composition & method & unit cell volume [Å³] \\
\hline
LaC2 (C11, I4/mmm, Z = 2) & experiment & 101.3 \\